Computed values

At the r2SCAN level, intermetallic TiNbRu₂ (space group P4/mmm, #123) shows a lowest ω_opt(Γ) (< 0 if imaginary) of 113.6 cm^-1.
According to r2SCAN+rVV10, a film of AlP(110) (F-43m) on ZnSiAs₂(110) (I-42d) (remark: not checked against measurements) has a VBO (film relative to the substrate) of -0.98 eV and a CBO (film relative to the substrate) of -0.43 eV.
At the r2SCAN+U level, KVMo₂O₈ (potassium vanadium molybdenum oxide) (space group C2/c, #15) shows a Curie temperature (Tc) of 16 K, a T_ord (mean field) of 34 K, a Weiss temperature of 34 K and a magnon bandwidth of 13 meV.
At the r2SCAN+rVV10 level, Nb₅B₆(010) (Cmmm)/AuZn(110) (Pm-3m) shows an ideal work of separation of 3.30 J m-2, a minimum interfacial distance of 2.67 Å and an interfacial contact potential of -0.93 eV.
At the r2SCAN level, the (001) surface of Mg5Zn (space group P4/mmm) (ending in Mg over Mg, Mg and Zn) shows a WF of 3.68 eV.
According to r2SCAN, O9 P3 Pd1 (space group P-1, #2) has an effective density of states for holes at T = 300 K of 5.8e+20 cm^-3, an energy separation to the next valence band of the same spin of 0.07 eV and a depth of the opposite-spin valence-band top below the VBM of 0.71 eV.
At the r2SCAN+rVV10 with HSE06 band edges level, Ti₈C₅(0001) (R-3m) on top of SrTa₄O₁₁(11-20) (P6₃22) (remark: this method failed a lab check: a barrier's change between two metals on one substrate) shows an n-type SBH of 0.49 eV and a p-type SBH of 4.42 eV.
At the HSE06 level, zinc telluride (space group P6₄22, #181) (remark: doubtful: it includes the strain energy of another functional's geometry) shows an E − EZB of 160.4 meV atom⁻¹.
At the r2SCAN+rVV10 level, FrAmTe₂ (francium americium telluride) (space group R-3m, #166) shows an Am–Te nearest-neighbor distance of 3.16 Å and a Fr–Te nearest-neighbor distance of 3.88 Å.
At the r2SCAN level, intermetallic LaYSn₆ (space group P4/mmm, #123) shows a La-site Vzz of 1.92 ×10²¹ V/m², a La quadrupolar asymmetry parameter ηQ of 0.00, a La quadrupolar coupling constant CQ (absolute value) of 9.57 MHz, a highest ν_NQR(La) of 2.05 MHz, an Y-site Vzz of -1.18 ×10²¹ V/m² and an Y quadrupolar asymmetry parameter ηQ of 0.00.
At the LDA level, Sc₃CrO₆ (scandium chromium oxide) (space group R-3, #148) shows a site-resolved spin magnetic moment of Cr of 2.29 Bohr magnetons.
At the r2SCAN level, GaAl₂N₃ (gallium aluminum nitride) (space group P6₃mc, #186) (pressurized to 8 GPa) shows a relative change in volume ΔV/V0 of -3.524 %.
At the r2SCAN level, intermetallic Ta₂Rh₂Au (space group P4/mbm, #127) shows a N(EF) with SOC of 0.68 per eV per atom.
According to r2SCAN+U, LiGaVO₄ (lithium gallium vanadium oxide) (space group C2/m, #12) has a Ga quadrupolar coupling constant CQ (absolute value) of 20.6 MHz and a highest ν_NQR(Ga) of 10.6 MHz.
At the HSE06 level, CsK₂MnH₆ (cesium potassium manganese hydride) (space group I4/mmm, #139) shows a computed Eg^dir of 2.04 eV.
According to PBEsol, Zr₆PtSi₂ (zirconium platinum silicide) (space group P-62m, #189) has a lowest ω_opt(Γ) (< 0 if imaginary) of 95.06 cm^-1, a phonon-limited basal-plane resistivity at 300 K of 116.0 μΩ·cm, a c-axis ρe-ph at 300 K of 35.40 μΩ·cm, an electron-phonon coupling constant λ of 0.548 and a mean free path le of conduction electrons at 300 K of 2.470 nm.
According to r2SCAN, Ca1 Ge1 Ir1 O6 (space group P-31c, #163) has a Ca-site Vzz of -1.59 ×10²¹ V/m², a Ca quadrupolar asymmetry parameter ηQ of 0.08, a Ca quadrupolar coupling constant CQ (absolute value) of 1.57 MHz, a highest ν_NQR(Ca) of 0.335 MHz, a Ge-site Vzz of 1.82 ×10²¹ V/m² and a Ge quadrupolar asymmetry parameter ηQ of 0.06.
According to r2SCAN, CuZn2Ga8 (space group C2/m) has a spectral position of the reflectivity minimum of 570 nm and a R at the reflectance dip of 76 %.
At the r2SCAN+rVV10 level, Ba6 Bi1 Br3 Sb2 (space group C2/m, #12) shows a computed E_gap of 0.98 eV.
At the r2SCAN+rVV10 with HSE06 band edges level, hydrogen at an interstitial site in Ag2 Ge1 S1 Te2 (space group Cmc2₁, #36) shows a trap level Et − Ev (1+/1−) of 0.27 eV and a trap depth Ec − Et (1+/1−) of 0.42 eV.
According to r2SCAN + SOC, intermetallic DyCu₄In (space group F-43m, #216) (remark: The undoped crystal's own electrons and holes change the coefficient by 10 μV/K or more up to 10²¹ per cm³ at 300 K, up to 10²¹ at 600 K and up to 10²¹ at 900 K, and the second set's often at heavier doping and lower temperature too. Those values hang on the overlap, and on giving electrons and holes the same relaxation time. r2SCAN can close a real gap. In the DFT code and without spin-orbit coupling, HSE06 gives these bands no gap) has an intrinsic conductivity normalised by the relaxation time τ at 300 K of 27 ×10¹⁸ per Ω m s, an intrinsic conductivity normalised by the relaxation time τ at 600 K of 32 ×10¹⁸ per Ω m s and an intrinsic conductivity normalised by the relaxation time τ at 900 K of 41 ×10¹⁸ per Ω m s.
According to HSE06, Cl6 Cs2 Ge1 Mn1 (space group Fm-3m, #225) has a computed E_gap of 3.47 eV.
At the r2SCAN with HSE06 band edges level, largely disordered Sc₃Ir/a-Al₂O₃, with 2 O/nm² at the interface (remark: a learned potential made the glass; doubtful) shows a p-type SBH of 4.891 eV.
According to r2SCAN, As4 Hf1 Ni2 Pd2 Zr2 (space group Pm, #6) has an elastic tensor component C44 of 67.1 GPa, an elastic tensor component C55 of 56.2 GPa, an elastic tensor component C66 of 74.1 GPa, an elastic tensor component C15 of 0.7 GPa, an elastic tensor component C25 of 0.2 GPa and an elastic tensor component C35 of -9.7 GPa.